First-principles data

r2SCAN predicts that Zn3Cd2S2Te3 (space group R3m) has a volume of 27 Å³/atom.